## PrThAsTe in P4/mmm, #123
r2SCAN+rVV10 results
remark: 4f moments left out
magnetization M: 0.00 Bohr magnetons per atom

## Sr2ZrGeO6 in I4/m, #87
DFT-r2SCAN results
magnetization M: 0.00 Bohr magnetons per atom

## Co3RhN in Pm-3m, #221
DFT-r2SCAN results
magnetization M: 1.32 Bohr magnetons per atom

## Na3BiS4 in I-43m, #217
DFT-r2SCAN results
magnetization M: 0.00 Bohr magnetons per atom